Simulation summary

At the EAM (force field) level, intermetallic Ta2W2Cu (No. 12) shows a unit cell volume of 160.5 Å³ and a number of formula units Z of 2.
According to PBE, intermetallic NbMoRuCo (No. 47) has a cell volume V (Z = 1) of 57.72 Å³ and a volume per atom of 14.43 Å³.